Simulation summary

Calculations on conduction electrons in AgBiSCl2 (Cmcm) with r2SCAN + SOC (remark: The undoped crystal's own electrons and holes change the coefficient by 10 μV/K or more up to 10¹⁸ per cm³ at 900 K, and the second set's often at heavier doping and lower temperature too. Those values hang on the gap, and on giving electrons and holes the same relaxation time. r2SCAN usually makes a gap too narrow. HSE06 gives these bands a gap of 1.55 eV) yield a highest power factor over relaxation time (300 K) of 6.9 ×10¹⁰ W/(m K² s), a highest power factor over relaxation time (600 K) of 14 ×10¹⁰ W/(m K² s) and a highest power factor over relaxation time (900 K) of 20 ×10¹⁰ W/(m K² s).
With hybrid DFT (HSE06), we obtain for MgB12H12 (Cc) a calculated band gap of 6.0 eV.
With r2SCAN+rVV10, we obtain for the 121Sb Mössbauer spectrum of CsCuSb2Cl8 (P-1) an isomer shift against InSb (Sb) of -6.40 mm/s, a quadrupole coupling (Sb) of 9.58 mm/s, a field gradient Vzz (Sb) of -21.8 ×10²¹ V/m² and a field gradient's asymmetry (Sb) of 0.52.
Calculations on K2SrThTe4 (P2/m) with hybrid DFT (HSE06) yield a calculated band gap of 1.9 eV.
With hybrid DFT (HSE06), we obtain for the (010) surface plane of Ga2PAs (P2_1/m) (5.9 Å thin film) a surface electron affinity of 4.6 eV.
With DFT (r2SCAN), we obtain for Bi as a dilute alloying solute in Zr3AlC2 MAX phase (P6_3/mmc) (remark: it replaces Al; with a chemical potential of -0.73 eV for the replaced atom) a heat of solution from its element of -1.70 eV.
Calculations on Ni4Sb3Se5 (R3) with r2SCAN+rVV10 yield a density of 7.57 g/cm³, an energy above competing phases of 34 meV/atom, a cohesive energy of 3.77 eV/atom and a states at Fermi level of 0.49 per eV per atom.
With DFT (r2SCAN), we obtain for Sn3Mg3Se5Te (P3m1) a lowest optical phonon at the zone centre (negative if imaginary) of -25.54 cm⁻¹.